First-principles data

K$_4$Ag$_2$InAlAs$_4$ in I222
functional: r2SCAN+rVV10
unit cell volume: 616.3 Å³
number of formula units Z: 2